Computed values

Formula	Space group	Case	Method	Result
CsCrP2O7(0 0 1) slab	P21/c, No. 14	outermost layer O, subsurface O and Cs	r2SCAN+U	outer atoms move out from slab middle (O) 0.05 Å
ordered ScMg0.5Zn1.5(10-10) slab	P-3m1, No. 164	outermost layer a half layer of MgZn, subsurface ScZn	r²SCAN	outer atoms move out from slab middle (Mg) -0.08 Å; outer atoms move out from slab middle (Zn) -0.16 Å